Sc3PtN (space group P4/mmm); DFT-r2SCAN; volume of the unit cell 81.35 Å³; number of formula units Z 1
Sc₇AlC₆ (scandium aluminum carbide) (space group R3, no. 146); r2SCAN+rVV10; volume of the unit cell (hexagonal axes) 548.1 Å³; number of formula units Z 3
2H-tungsten diselenide (space group P6₃/mmc, no. 194); DFT (LDA); volume of the unit cell (Z = 2) 117.1 Å³
Y3MnAl3Si2 (space group P-62m); DFT-PBEsol; volume of the unit cell 168.2 Å³; number of formula units Z 1; volume per atom 18.69 Å³
B2 ScPt (space group Pm-3m); RPBE; volume of the unit cell (2 atoms) 36.90 Å³
ZnFe3O2(PO4)2 (space group P21/m); r2SCAN+U; volume of the unit cell (Z = 2) 355.2 Å³
In2Al2NP3 (space group P3m1); WC; volume of the unit cell (Z = 1) 161.5 Å³
AgGe (silver germanide) (space group P6/mmm, no. 191); DFT-PBEsol; volume of the unit cell (6 atoms) 119.5 Å³
LuNi2B2 (space group I4/mmm); DFT-r2SCAN; volume of the unit cell (Z = 2) 107.2 Å³
PbCu₂O₂ (lead copper oxide) (space group C2/c, no. 15); BEEF-vdW; volume of the unit cell 326.8 Å³; number of formula units Z 4; volume per atom 16.34 Å³
Au₃SeF (space group P3m1, no. 156); r2SCAN+rVV10; volume of the unit cell 136.2 Å³; number of formula units Z 1
CsTl₃Te₂ (cesium thallium telluride) (space group P3m1, no. 156); r2SCAN+rVV10; volume of the unit cell 236.1 Å³; number of atoms in the cell 6